Simulation summary

Ba2NiTcO6 [P63mc] was studied in r2SCAN, where its unit-cell volume equals 269.0 Å³ and its number of atoms in the cell equals 20.

Within MACE-MPA-0+D3(BJ) (machine-learned potential), rhombohedral YInSe<sub>3</sub> [R3m, #160] is found to have a unit cell volume (hexagonal axes) of 428.9 Å³, a number of atoms in the cell of 15 and a volume per atom of 28.59 Å³.

Within rev-vdW-DF2, rhombohedral ZrSe<sub>2</sub> [R-3m, #166] is found to have a unit cell volume (hexagonal axes, Z = 6) of 460.1 Å³.

hexagonal GaVO<sub>3</sub> [P6<sub>3</sub>/mmc, #194] was studied in HSE06, where its conventional cell volume (Z = 2) equals 103.3 Å³ and its volume per atom equals 10.33 Å³.

Within r2SCAN, η-carbide W<sub>4</sub>Co<sub>2</sub>C is found to have a volume of the conventional unit cell (112 atoms) of 1425 Å³.

monoclinic Co<sub>4</sub>TiZrSi<sub>4</sub> [C2/m, #12] was studied in PBEsol, where its cell volume V (20 atoms) equals 256.3 Å³.

Within HSEsol, hexagonal HoMnO<sub>3</sub> [P6<sub>3</sub>cm, #185] is found to have a unit cell volume of 356.4 Å³ and a number of formula units Z of 6.

Within RPBE, tetragonal Ti<sub>2</sub>MnIr [P4/mmm, #123] is found to have a cell volume V (Z = 1) of 57.27 Å³ and a volume per atom of 14.32 Å³.

wurtzite ZnTe [P63mc] was studied in r2SCAN+rVV10, where its cell volume V (Z = 2) equals 112.5 Å³.

Within r2SCAN, triclinic Sr<sub>32</sub>V<sub>7</sub>WN<sub>32</sub> [P1, #1] is found to have a cell volume V (Z = 1) of 1351 Å³.

Within vdW-DF3-opt1, orthorhombic HfRhPdCu [Pmmm, #47] is found to have a cell volume V (Z = 1) of 58.64 Å³.

Within r2SCAN, rhombohedral Co<sub>4</sub>Si<sub>3</sub>B [R3, #146] is found to have a volume of the conventional unit cell (hexagonal axes, Z = 3) of 239.5 Å³.

Within PBEsol, tetragonal HfGeS [P4/nmm, #129] is found to have a volume of the conventional unit cell (Z = 2) of 101.5 Å³ and a volume per atom of 16.92 Å³.

MoSi2 [P4/mmm] was studied in r2SCAN, where its volume of the unit cell equals 47.41 Å³, its number of atoms in the cell equals 3 and its volume per atom equals 15.80 Å³.

Within SevenNet-l3i5 (machine-learned potential), orthorhombic AgIn<sub>3</sub> [Cmmm, #65] (remark: doubtful: it relaxed to a cell whose proportions differ from the given one's by over 8%) is found to have a volume of the conventional unit cell of 200.5 Å³ and a number of atoms in the cell of 8.

orthorhombic GeAsSe [Pnna, #52] was studied in PET-OMAD-S+D3(BJ) (machine-learned potential), where its unit cell volume equals 555.8 Å³ and its number of atoms in the cell equals 24.

hexagonal KNbS<sub>2</sub> [P6<sub>3</sub>/mmc, #194] was studied in r2SCAN, where its cell volume (Z = 2) equals 161.6 Å³.

Within PBEsol, orthorhombic Pt<sub>2</sub>SeS [Fmmm, #69] is found to have a conventional cell volume (32 atoms) of 632.6 Å³.

Within r2SCAN, orthorhombic Y<sub>3</sub>MgIr<sub>3</sub>Zn<sub>2</sub> [Amm2, #38] is found to have a conventional cell volume (18 atoms) of 348.7 Å³.

Within PBE, Pb6W2O10Br3Cl [Amm2] is found to have a unit cell volume of 882.9 Å³ and a number of formula units Z of 2.

orthorhombic Ag<sub>2</sub>SnCl<sub>6</sub> [Pnnm, #58] was studied in HSE06, where its conventional cell volume equals 490.5 Å³ and its number of formula units Z equals 2.

Within rigid-ion Morse (force field), rhombohedral Ca<sub>2</sub>Zn<sub>3</sub>O<sub>5</sub> [R-3m, #166] is found to have a cell volume (hexagonal axes, Z = 3) of 323.8 Å³ and a volume per atom of 10.79 Å³.

Within SevenNet-l3i5 (machine-learned potential), ThZnSe3 [Cmcm] is found to have a unit cell volume of 483.7 Å³ and a number of formula units Z of 4.

Within r2SCAN, orthorhombic MgGa<sub>2</sub> [Pbam, #55] is found to have a cell volume V of 443.5 Å³, a number of formula units Z of 8 and a volume per atom of 18.48 Å³.